Computed values

| crystal | symmetry | method | conventional cell volume [Å³] | number of formula units Z |
|---|---|---|---|---|
| MgVGaO4 | Imma | MACE-MPA-0 (machine-learned potential) | 301.2 | 4 |